First-principles data

| Compound | Space group | Case | Method | Remark | Defect formation energy at mid-gap [eV] |
|---|---|---|---|---|---|
| gold indium sulfide (AuInS) | P21/c | H interstitial defect, at the defect's most favorable μ limit | r²SCAN with HSE06 band edges | further charges may be stable | 1.28 |